Computed values

Q: What does PBE0 give for the vacancy-Li pair (Va$_{\mathrm{Hf}}$–Li$_{\mathrm{i}}$) in baddeleyite-type HfO$_{2}$ (remark: the atom fills the vacancy; v_Hf(-4) may not be converged)?
A: The pair binding energy (Va$_{\mathrm{Hf}}$′′′′ + Li$_{\mathrm{i}}^{•}$ -> (Va$_{\mathrm{Hf}}$–Li$_{\mathrm{i}}$)′′′, positive means attraction) is 3.92 eV.

Task: estimate the r²SCAN+rVV10 result for KCoUTe$_{3}$ (space group Cmcm, #63).
Answer: calculated bandgap 0.00 eV

Task: estimate the DFT-r2SCAN result for ZrPtAu (space group Cmcm, #63).
Answer: ρ × λ (worst axis) 17.4 ×10⁻¹⁶ Ω m²

Task: estimate the r²SCAN+U result for Ni$_{3}$Ti(PO$_{4}$)$_{4}$ (space group Pm, #6).
Answer: incompressibility 65 GPa